Simulation summary

When Ba1 Cd4 Ge2 (space group Cmmm) is calculated with DFT-PBEsol, the ωln is 10.2 meV, the clean-limit London penetration depth is 48 nm, the superconducting coherence length in the clean limit is 4493 nm and the electron–phonon coupling constant times mean square phonon energy is 63 meV².